Nb3Ir in Pm-3n was studied in DFT (LDA), where its unit-cell volume (8 atoms) equals 131.1 Å³.